Computed values

formula & space group & system & theory & remark & surface energy [J m-2] & expt. \\
\hline
gamma-Ca₂SiO₄ (010) & - & - & r2SCAN+rVV10 & - & 1.33 & - \\
Al1 In1 Mn2 Ti4 (113) & P-4m2 & - & r2SCAN & - & 1.94 & - \\
Al1 Mn1 Si1 (105) & I4mm & no spin & r2SCAN & may be polar & 2.37 & - \\
Ba4MgIn & P4/mmm & (110) surface, 12.0 Å film & HSE06 & doubtful: it includes the strain energy of another functional's geometry & 0.38 & - \\
Ag1 As1 Ge2 P2 (110) & Cmc2₁ & - & r2SCAN+rVV10 & - & 0.60 & - \\
Fe6 Ga6 Nd1 (110) & Immm & - & r2SCAN & - & 1.65 & - \\
O6 Sr1 Ta2 (11-20) & P-31m & 10.6 Å film & HSEsol+SOC & doubtful: it includes the strain energy of another functional's geometry & 0.98 & - \\
TiNb4Mo3 & P4/mmm & (210) surface & r2SCAN & - & 2.69 & - \\
Ba1 Cu2 O2 (101) & I4₁/amd & - & r2SCAN & - & 0.84 & - \\
Se3 Th2 (301) & Pnma & - & r2SCAN & - & 0.80 & - \\
Ta3Ni4Sn4 & I-42m & (100) surface, no spin & r2SCAN & - & 1.77 & - \\
Nb (10-10) & P6₃/mmc & 4.7 Å film & HSE06 & doubtful: it includes the strain energy of another functional's geometry & 2.31 & Nb (Im-3m): mean surface energy = 2.1 J/m² (high temperature, printed temperature unit doubtful) \\
Sr4Hf3O10 & I4/mmm & (110) surface & r2SCAN & - & 1.22 & - \\
Sb2 Se3 (021) & P2₁/c & outermost layer 2 Se, subsurface Sb & r2SCAN+rVV10 & - & 0.33 & - \\
verbeekite (PdSe₂) & - & (111) surface plane & r2SCAN & - & 0.69 & - \\
Ir1 Si2 Y2 (010) & C2/m & outermost layer Ir1 Si2 Y2, subsurface Ir1 Si2 Y2 & r2SCAN & - & 1.82 & - \\
NbCoNiAl & F-43m & (110) surface, 10.4 Å film & PET-OMat-S (machine-learned potential) & - & 1.85 & - \\
Au1 Ca1 Sr2 (100) & Pnma & 11.9 Å film & HSE06 & doubtful: it includes the strain energy of another functional's geometry & 0.53 & - \\
Cu4 Pd1 (010) & C2/m & 3.7 Å film & MEAM (force field) & - & 1.42 & - \\
B1 Co2 Fe1 (021) & Pnma & - & r2SCAN & - & 2.74 & - \\
O4 Sn1 Ti1 (010) & Pmn2₁ & - & r2SCAN & - & 1.05 & - \\
Ag2 S2 Sn1 Te1 (100) & Cmc2₁ & 18.4 Å film & r2SCAN+rVV10+SOC & doubtful: it includes the strain energy of another functional's geometry & 0.31 & - \\
WGeAs & C2/m & (010) surface, 9.8 Å film & PET-MAD-S 1.6 (machine-learned potential) & - & 1.74 & - \\
Cr1 O3 Sc1 (11-20) & R3c & - & r2SCAN & - & 1.82 & - \\
Al4B6O15 & R3 & (10-10) surface & r2SCAN & - & 1.34 & - \\
Ta1 W4 (100) & I4/m & 14.2 Å film & HSE06 & doubtful: it includes the strain energy of another functional's geometry & 4.03 & - \\
Ga2 La2 Te1 (10-11) & R-3m & outermost layer La, subsurface Ga & r2SCAN+rVV10 & - & 1.23 & - \\
Br4 Mg1 Zn1 (112) & I4₁cd & - & r2SCAN & may be polar & 0.30 & - \\
Be1 Fe1 Te2 (100) & P-4m2 & - & r2SCAN+rVV10 & - & 0.53 & - \\
Cl1 H1 Ni1 O1 (010) & R3m & 9.7 Å film & SevenNet-l3i5 (machine-learned potential) & - & 0.41 & - \\
As2 La1 Li3 (012) & Pmn2₁ & - & r2SCAN & - & 0.70 & - \\
Co7 Ti1 (111) & Fm-3m & - & r2SCAN & - & 2.39 & - \\